With DFT-r2SCAN, we obtain for TaMnFeGa (F-43m) a magnetic moment of 5.0 μB/formula unit. With rev-vdW-DF2, we obtain for Na2N (I4/mmm) a net moment per formula unit of 0.00 μB. With DFT-r2SCAN, we obtain for Ba4Mn2Ta2O11F (P42/mmc) a net moment of 0.00 μB/formula unit. With optPBE-vdW, we obtain for FeCo3Ni3 (R3m) a magnetic moment of 8.98 μB/formula unit.